Crystal & Space group & System & Functional & Cutoff frequency for 50% of the phonon heat transport in 100 nm grains [cm^-1] & Cutoff frequency for 90% of the phonon heat transport in 100 nm grains [cm^-1] \\
\hline
trigonal Ca$_{5}$O$_{15}$Ta$_{4}$ & P$\bar{3}$c1, No. 165 & at 600 kelvin & DFT (r2SCAN) & 57 & 274 \\